## barium lutetium copper selenide (BaLuCuSe<sub>3</sub>) (space group Cmcm)
r²SCAN+rVV10 results
occupied Cu 3d band centre relative to the VBM: -1.96 eV
per-atom electron population of the occupied Se(4p) states: 5.0
occupied Se 4p band centre relative to the VBM: -2.91 eV